r²SCAN+U run on FeZr3F15 (R-3c) finished: bulk modulus = 104 GPa